Computed values

Sb4Te3 in R-3m, tin dissolved at low concentration by r2SCAN+rVV10 (remark: it replaces Sb; with a chemical potential of 0.0 eV for the replaced atom) => heat of solution from its element -0.52 eV
Mg2Pd8Ag in C2/m by r2SCAN meta-GGA => mean Bader basin volume (Mg) 5.4 Å³, mean Bader basin volume (Pd) 17.8 Å³, mean Bader basin volume (Ag) 15.2 Å³
BaGe4O9 in P321, (10-10) slab, GeO2 termination above GeO2 and, on the other side, 2 O termination above BaGe2O by r2SCAN meta-GGA => mean surface energy 1.32 J/m², filled surface states above valence top 1.31 eV, empty surface states below conduction bottom 0.21 eV, mean tensile surface stress averaged over directions 0.8 N/m
NbCo5 in F-43m by r2SCAN meta-GGA => site moments (Nb) -0.52 μB
Ta4CN in P-3m1 by BEEF-vdW => volume 14 Å³/atom
NiAs-type ScTe in P63/mmc, -2% biaxial strain in the (11-20) plane by OFR2 => volume 24 Å³/atom
fluorite-type PtAl2 in Fm-3m, Sn_Pt, 1/16 substitution by r2SCAN meta-GGA => lattice constant a 5.936 Å, mean distance from the doped site to its 8 nearest neighbours 2.775 Å, change in volume per atom 1.591 %
AlSi4C4N in Pmc21 by r2SCAN+rVV10 => net moment 0.0 μB/atom
BiXeF9 in P-1 by r2SCAN+rVV10 => electron density of states mass 3.7 m_e, effective density of conduction states at 300 K 1.8e+20 per cm³, distance to the next conduction band 0.24 eV, hole mass 18 m_e, hole density of states mass 17 m_e, effective density of valence states at 300 K 1.8e+21 per cm³
C5H6LiN3O3 in P21/c by r2SCAN+rVV10 => electron density of states mass 10 m_e, effective density of conduction states at 300 K 8.1e+20 per cm³, distance to the next conduction band 0.00 eV, hole mass 22 m_e, hole density of states mass 20 m_e, effective density of valence states at 300 K 2.3e+21 per cm³
NaAgUS3 in P21/m by r2SCAN meta-GGA => energy above hull 21 meV/atom, cohesive energy 4.37 eV/atom, density 5.37 g/cm³, formation energy with spin-orbit coupling -1.318 eV/atom
Sr2P7Br in P213 by r2SCAN meta-GGA => volume 24 Å³/atom
C16H17NO2 in P-1 by r2SCAN+rVV10 => electrons per atom (filled shells, C 2p) 2.8, band centre from the valence band top (filled shells, C 2p) -4.67 eV, electrons per atom (filled shells, H 1s) 0.7, band centre from the valence band top (filled shells, H 1s) -4.86 eV, electrons per atom (filled shells, O 2p) 4.6, band centre from the valence band top (filled shells, O 2p) -3.22 eV
high-pressure clinoenstatite (MgSiO3), B_Si, 1/8 substitution by r2SCAN meta-GGA => substitution energy 4.0 eV
amorphous In73Ga27 oxide by r2SCAN+rVV10 (remark: a learned potential made the glass; this method failed its lab check; its conductivities tend to be low) => Allen-Feldman thermal conductivity (100 K) 0.437 W/(m K), Allen-Feldman thermal conductivity (150 K) 0.568 W/(m K), Allen-Feldman thermal conductivity (200 K) 0.658 W/(m K), Allen-Feldman thermal conductivity (250 K) 0.720 W/(m K), Allen-Feldman thermal conductivity (400 K) 0.814 W/(m K), Allen-Feldman thermal conductivity (500 K) 0.842 W/(m K)
V4Co5P5 in I-4 by r2SCAN meta-GGA => volume 13 Å³/atom
V6AuGa in C2/m by r2SCAN meta-GGA => mean Bader basin volume (V) 12.6 Å³, mean Bader basin volume (Au) 21.5 Å³, mean Bader basin volume (Ga) 15.2 Å³
F-43m GaSb(110)/F-43m BAs(110) junction by r2SCAN+rVV10 with HSE06 band edges => valence offset (film less substrate) 0.14 eV, conduction offset (film less substrate) -1.00 eV
K2MnSi3O8 in P1 by r2SCAN+U => volume 15 Å³/atom
Ag2InBSe4 in I-4 by r2SCAN meta-GGA => hole mass (in the ab plane) 0.70 m_e, hole mass (along c) 1.5 m_e
HfSiO4 in I41/amd, F on O's site next to Y on Hf's site by r2SCAN meta-GGA (remark: the host may rearrange around F_O–Y_Hf(-2)) => metastable transition level above valence band (-1/-2) 4.27 eV
Ba5SrIn3 in P63/mcm by r2SCAN meta-GGA => reflectance (450 nm) 42 %, reflectance (550 nm) 45 %, reflectance (633 nm) 52 %, reflectance (650 nm) 52 %
Co4NiGa5 in P4/mmm by r2SCAN meta-GGA => electrons per atom (filled shells, Ga 4p) 2.4, band centre from the Fermi level (filled shells, Ga 4p) -4.73 eV
Fr3Lu(PO4)2 in P-3m1, Mg_Lu by r2SCAN with HSE06 band edges (remark: further charges may be stable) => zero phonon line (electron capture at charge 0) 4.41 eV, relaxation energy (electron capture at charge 0) 1.38 eV, mean phonon energy (electron capture at charge 0) 70 meV, classical barrier to nonradiative capture (electron capture at charge 0) 1.68 eV, emission peak if radiative (electron capture at charge 0) 3.04 eV, emission width at 300 K (electron capture at charge 0) 0.78 eV
LaB2C2 in P4/mbm, (101) slab by DFT (PBEsol) => work function 2.7 eV
AgVTe4 in C2/m by r2SCAN+rVV10 => elastic constant (C11) 71.2 GPa, elastic constant (C12) 19.1 GPa, elastic constant (C13) 26.6 GPa, elastic constant (C22) 64.9 GPa, elastic constant (C23) 21.5 GPa, elastic constant (C33) 50.2 GPa
Hf22.1Zr15.3O38.2N24.4 glass by r2SCAN meta-GGA (remark: a learned potential made the glass) => static dielectric constant 24.142
LaNi2Ga2 in I4/mmm by r2SCAN meta-GGA => field gradient Vzz (La) 9.03 ×10²¹ V/m², field gradient's asymmetry (La) 0.00, quadrupole coupling size (La) 45.0 MHz, highest NQR line (La) 9.64 MHz, field gradient Vzz (Ni) -1.78 ×10²¹ V/m², field gradient's asymmetry (Ni) 0.00
Ca2CN2H2 in P-3m1, using the Sr2CN2H2 cell parameters by r2SCAN meta-GGA => hole mass (harmonic mean over directions) 1.411 m_e, shear modulus (Hill average) 19.37 GPa, Young's modulus (Hill average) 45.60 GPa, elastic constant C11 47.22 GPa, elastic constant C12 8.29 GPa
Pb3(AsO4)2 in P21/c by r2SCAN meta-GGA => vibrational free energy (50 K) 58 meV/atom, vibrational free energy (100 K) 54 meV/atom, vibrational free energy (200 K) 37 meV/atom, vibrational free energy (298 K) 11 meV/atom, vibrational free energy (600 K) -103 meV/atom, vibrational free energy (1000 K) -311 meV/atom
SrPdGaSi2 in I-4m2 by r2SCAN meta-GGA => absorption of a small sphere in water (400 to 700 nm) 13 μm²/μm³, absorption of a small sphere in water (700 to 1350 nm) 7.0 μm²/μm³
olivine Cd2GeO4 by r2SCAN+D4 => theoretical band gap 1.8 eV; vs experiment: band gap = 3.15 eV (indirect)